HSE06 + SOC gives holes in RbAlSiO4 in Pna21 a highest power factor over relaxation time (300 K) of 10 ×10¹⁰ W/(m K² s), a highest power factor over relaxation time (600 K) of 16 ×10¹⁰ W/(m K² s) and a highest power factor over relaxation time (900 K) of 18 ×10¹⁰ W/(m K² s).

HSE06 + SOC predicts that free carriers (electrons) in Cu2SiS3 in Cmc2_1 has a highest power factor over relaxation time (300 K) of 12 ×10¹⁰ W/(m K² s), a highest power factor over relaxation time (600 K) of 32 ×10¹⁰ W/(m K² s) and a highest power factor over relaxation time (900 K) of 49 ×10¹⁰ W/(m K² s).

r2SCAN + SOC gives p-type transport in ScAuSi in P-6m2 (remark: The undoped crystal's own electrons and holes change the coefficient by 10 μV/K or more up to 10²⁰ per cm³ at 300 K, up to 10²⁰ at 600 K and up to 10²⁰ at 900 K, and the second set's often at heavier doping and lower temperature too. Those values, of which some even have their sign reversed, hang on the overlap, and on giving electrons and holes the same relaxation time. r2SCAN can close a real gap. HSE06 gives these bands no gap) a highest power factor over relaxation time (300 K) of 1.2 ×10¹⁰ W/(m K² s), a highest power factor over relaxation time (600 K) of 3.2 ×10¹⁰ W/(m K² s) and a highest power factor over relaxation time (900 K) of 4.5 ×10¹⁰ W/(m K² s).

r2SCAN + SOC predicts that free carriers (electrons) in lead hydroxyiodide (Pb(OH)I) in Pnma has a highest power factor over relaxation time (300 K) of 16 ×10¹⁰ W/(m K² s), a highest power factor over relaxation time (600 K) of 30 ×10¹⁰ W/(m K² s) and a highest power factor over relaxation time (900 K) of 36 ×10¹⁰ W/(m K² s).

r2SCAN + SOC gives free carriers (electrons) in ordered Hg0.5Cd0.5Te in P-4m2 (remark: The undoped crystal's own electrons and holes change the coefficient by 10 μV/K or more up to 10¹⁸ per cm³ at 600 K and up to 10¹⁹ at 900 K, and the second set's often at heavier doping and lower temperature too. Those values hang on the gap, and on giving electrons and holes the same relaxation time. r2SCAN usually makes a gap too narrow. HSE06 gives these bands a gap of 0.45 eV) a highest power factor over relaxation time (with a coefficient of at least 100 microvolt per K, 300 K) of 0.43 ×10¹⁰ W/(m K² s), a highest power factor over relaxation time (with a coefficient of at least 100 microvolt per K, 600 K) of 1.5 ×10¹⁰ W/(m K² s) and a highest power factor over relaxation time (with a coefficient of at least 100 microvolt per K, 900 K) of 3.5 ×10¹⁰ W/(m K² s).

HSE06 + SOC gives p-type transport in CsSbS2 in P2_1/c a highest power factor over relaxation time (300 K) of 24 ×10¹⁰ W/(m K² s), a highest power factor over relaxation time (600 K) of 30 ×10¹⁰ W/(m K² s) and a highest power factor over relaxation time (900 K) of 30 ×10¹⁰ W/(m K² s).

r2SCAN + SOC gives holes in Rb2Pt(CN)4 in Imma a highest power factor over relaxation time (300 K) of 17 ×10¹⁰ W/(m K² s), a highest power factor over relaxation time (600 K) of 22 ×10¹⁰ W/(m K² s) and a highest power factor over relaxation time (900 K) of 25 ×10¹⁰ W/(m K² s).

r2SCAN + SOC predicts that p-type transport in Hf2Pd2InBi in I-42d (remark: The undoped crystal's own electrons and holes change the coefficient by 10 μV/K or more up to 10¹⁹ per cm³ at 600 K and up to 10²⁰ at 900 K, and the second set's often at heavier doping and lower temperature too. Those values, of which some even have their sign reversed, hang on the gap, and on giving electrons and holes the same relaxation time. HSE06 gives these bands a gap of 0.46 eV) has a highest power factor over relaxation time (300 K) of 16 ×10¹⁰ W/(m K² s), a highest power factor over relaxation time (600 K) of 37 ×10¹⁰ W/(m K² s) and a highest power factor over relaxation time (900 K) of 54 ×10¹⁰ W/(m K² s).

r2SCAN + SOC gives free carriers (electrons) in NbIrS4 in Pmn2_1 (remark: The undoped crystal's own electrons and holes change the coefficient by 10 μV/K or more up to 10¹⁸ per cm³ at 300 K, up to 10¹⁹ at 600 K and up to 10²⁰ at 900 K, and the second set's often at heavier doping and lower temperature too. Those values hang on the gap, and on giving electrons and holes the same relaxation time. r2SCAN usually makes a gap too narrow. HSE06 gives these bands a gap of 0.85 eV) a highest power factor over relaxation time (300 K) of 13 ×10¹⁰ W/(m K² s), a highest power factor over relaxation time (600 K) of 27 ×10¹⁰ W/(m K² s) and a highest power factor over relaxation time (900 K) of 38 ×10¹⁰ W/(m K² s).

r2SCAN + SOC predicts that free carriers (electrons) in Rb2AgPS4 in P-1 has a highest power factor over relaxation time (300 K) of 11 ×10¹⁰ W/(m K² s), a highest power factor over relaxation time (600 K) of 21 ×10¹⁰ W/(m K² s) and a highest power factor over relaxation time (900 K) of 29 ×10¹⁰ W/(m K² s).

HSE06 + SOC gives electrons in Ca3In2As4 in Pnnm a highest power factor over relaxation time (with a coefficient of at least 100 microvolt per K, 300 K) of 1.2 ×10¹⁰ W/(m K² s).

HSE06 + SOC gives free carriers (electrons) in Hf2FePdSb2 in I-42d a highest power factor over relaxation time (with a coefficient of at least 100 microvolt per K, 300 K) of 6.6 ×10¹⁰ W/(m K² s).

r2SCAN + SOC predicts that p-type transport in Li8CeO6 in R-3 has a highest power factor over relaxation time (300 K) of 19 ×10¹⁰ W/(m K² s), a highest power factor over relaxation time (600 K) of 21 ×10¹⁰ W/(m K² s) and a highest power factor over relaxation time (900 K) of 19 ×10¹⁰ W/(m K² s).

HSE06 + SOC gives holes in K2Mg(CO3)2·4H2O in P21/c (remark: The holes are so heavy that they may hop rather than move in bands, which the calculation assumes) a highest power factor over relaxation time (300 K) of 3.9 ×10¹⁰ W/(m K² s), a highest power factor over relaxation time (600 K) of 2.9 ×10¹⁰ W/(m K² s) and a highest power factor over relaxation time (900 K) of 2.1 ×10¹⁰ W/(m K² s).

HSE06 + SOC gives electrons in Ba3Hf2O7 in I4/mmm a highest power factor over relaxation time (300 K) of 11 ×10¹⁰ W/(m K² s), a highest power factor over relaxation time (600 K) of 29 ×10¹⁰ W/(m K² s) and a highest power factor over relaxation time (900 K) of 48 ×10¹⁰ W/(m K² s).

HSE06 + SOC gives holes in CsAlH4 in Pnma (remark: The holes are so heavy that they may hop rather than move in bands, which the calculation assumes) a highest power factor over relaxation time (300 K) of 17 ×10¹⁰ W/(m K² s), a highest power factor over relaxation time (600 K) of 18 ×10¹⁰ W/(m K² s) and a highest power factor over relaxation time (900 K) of 18 ×10¹⁰ W/(m K² s).